First-principles data

We ran WC on AlRu$_{2}$Si (P4/mmm, no. 123) (remark: doubtful: it includes the strain energy of another functional's geometry) and found that its ΔH$_{mix}$ relative to RuAl (Pm$\bar{3}$m) and RuSi (Pm$\bar{3}$m) is -55.41 meV/atom.